First-principles data

Within HISS+SOC, ordered InP₀.₂As₀.₈ (#44) is found to have a volume of 27 Å³/atom.